Simulation summary

| Crystal | Space group | Case | Method | Remark | Result |
|---|---|---|---|---|---|
| tetragonal Al2 Hf2 Pd1 | P4/mbm, tetragonal | - | r2SCAN | - | mean atomic volume 18 Å³/atom |
| hexagonal Au7 Pt2 | P-62m, hexagonal | - | r2SCAN | - | mean Bader atomic volume of platinum 17.2 Å^3; mean Bader atomic volume of gold 17.2 Å^3 |
| triclinic Mg4 N4 Zr1 | P-1, triclinic | Mg interstitial | r2SCAN with HSE06 band edges | further charges may be stable | unpaired electron number in the q = +2 state 0.00; unpaired electron number in the q = +1 state 1 |
| orthorhombic O4 Ru1 Ti1(0 1 0) slab | Cmmm, orthorhombic | - | r2SCAN | - | specific surface energy 0.9 J m⁻² |
| monoclinic Mn2 Ni1 O12 P3 | C2, monoclinic | - | r2SCAN+U | - | O 2p PDOS per atom integrated over occupied states 5.1; oxygen 2p band centre (filled states only, valence band top at zero) -3.92 eV |
| tetragonal Cs1 Li1 Mg1 S2 | I-4m2, tetragonal | - | r2SCAN+rVV10 | - | mean atomic volume 24 Å³/atom |
| rhombohedral B1 Cu1 Pt3 | R-3m, rhombohedral | - | r2SCAN | - | electric field gradient V_zz at Cu 2.58 ×10²¹ V/m²; η_Q(Cu) 0.00; size of the Cu NMR quadrupolar coupling C_Q 13.7 MHz; highest NQR transition frequency for Cu 6.86 MHz; η_Q(B) 0.00 |
| tetragonal Al4 Mn1 Ru5 | P4/mmm, tetragonal | - | r2SCAN | - | logarithmic volume derivative of the magnetic moment 1.82; bulk modulus under hydrostatic loading 217 GPa |
| FeNiRhGa | F-43m | - | r2SCAN | - | interband imaginary permittivity ε″ at 3 eV 17; interband imaginary permittivity ε″ at 5 eV 7.0 |
| orthorhombic La1 Sn1 | Cmcm, orthorhombic | - | MACE-MPA-0 (machine-learned potential) | - | minimum optical phonon frequency ω_min at the Γ point (imaginary modes negative) 59.72 1/cm |
| trigonal Ag1 Al1 F6 Zn1 | P-31c, trigonal | Sr substituting for Ag, growth conditions most conducive to defect formation | r2SCAN with HSE06 band edges | further charges may be stable | formation energy with the Fermi level at midgap 1.08 eV |
| PtAuSb4 | P21/c | - | r2SCAN | - | interband imaginary permittivity ε″ at 3 eV 22; interband imaginary permittivity ε″ at 5 eV 6.7 |
| trigonal La2O3 (0001) on hexagonal WSe2 (0001) | - | - | r2SCAN+rVV10 | - | work of interfacial separation 0.350 J m⁻²; shortest distance across the interface 3.13 angstrom; interface dipole Δ 0.0143 eV |
| orthorhombic Fe1 Hg1 Sn2 | Aea2, orthorhombic | - | r2SCAN | - | total magnetic moment per atom 0.0 μB per atom |
| Pd (111) deposited on Ca-terminated orthorhombic perovskite-structured CaSnO3 (010) | - | - | r2SCAN+rVV10 | this method failed a lab check: a work of adhesion's change between two substrates | work of separation (WoS) 1.19 J m⁻²; work of adhesion W_ad (at most 2γ_metal) 1.19 J m⁻²; Young–Dupré contact angle 112 ° |
| MnIr2 | Cm | - | r2SCAN | - | largest spin magnetic moment in an atom-centered sphere 3.69 Bohr magnetons |
| double perovskite Ba2InNbO6(1 0 0) slab | - | O-terminated, with 2 Ba beneath, from the bulk band edges | HSE06 | - | surface IP 4.9 eV |
| monoclinic S2 Sn1 Sr2 Te2 | P2_1/m, monoclinic | negative charge carriers (e⁻) | r2SCAN + spin-orbit coupling | The undoped crystal's own electrons and holes change the coefficient by 10 μV/K or more up to 10¹⁸ per cm³ at 600 K and up to 10¹⁹ at 900 K, and the second set's often at heavier doping and lower temperature too. Those values hang on the gap, and on giving electrons and holes the same relaxation time. r2SCAN usually makes a gap too narrow. HSE06 gives these bands a gap of 0.87 eV | (PF/τ)_max (300 K) 6.6 ×10¹⁰ W/(m K² s); (PF/τ)_max (600 K) 19 ×10¹⁰ W/(m K² s); (PF/τ)_max (900 K) 36 ×10¹⁰ W/(m K² s) |
| hexagonal Ge2 Nb1 | P6_422, hexagonal | - | r2SCAN | - | average interband contribution to Im(ε) in the 800–2500 nm range 24 |
| rhombohedral Co3 Fe1 Mn1 Sc1 | R3m, rhombohedral | - | MACE-MPA-0 (machine-learned potential) | - | G_H 56.19 GPa; aggregate Young's modulus Y (VRH) 146.8 GPa; frequency of the highest optical mode at Γ in the computed cell 296.2 1/cm; ΔH_mix relative to ScMnFe4 (F-43m) and ScMnCo4 (F-43m) -12.41 meV per atom; ν_H 0.306; longitudinal wave velocity of the polycrystalline aggregate 5.381 km/s |
| pyrite-type SnN2 | - | - | r2SCAN | - | Pugh's ductility index (B/G) 1.34; longitudinal sound velocity 7.54 km/s; transverse sound velocity 4.61 km/s; average elastic wave velocity v_m 5.09 km/s; θ_Debye 682 K; minimal lattice thermal conductivity (k_min) 1.9 W/(m K) |
| triclinic Br1 I6 U2 | P1, triclinic | - | r2SCAN+U | - | total magnetic moment per atom 0.6 μB per atom |
| monoclinic Na2 Rb2 Te4 Th1 | C2/m, monoclinic | - | r2SCAN+rVV10 | - | minimum Na–Te interatomic distance 2.97 angstrom; minimum Th–Te interatomic distance 3.16 angstrom; minimum Rb–Te interatomic distance 3.67 angstrom |
| orthorhombic Cl6 Fr2 In3 Tl1 | Amm2, orthorhombic | - | r2SCAN | - | directional harmonic mean hole mass ⟨1/m_h*⟩⁻¹ 0.758 m₀ |